We ran HSE on YZrNO2 (I2_12_12_1) (8 GPa) and found that its lattice constant a is 5.594 Å, its lattice parameter b is 5.690 Å, its lattice constant c is 7.977 Å, its density is 5.916 g cm⁻³, its average nearest-neighbor distance ⟨d_NN⟩ is 2.116 Å and its shortest N–neighbor distance in the first coordination shell is 2.038 Å.

When HgOS (I-4) is calculated with r²SCAN+rVV10, the density is 7.15 g cm⁻³ and the crystal binding energy relative to isolated atoms is 2.87 eV per atom.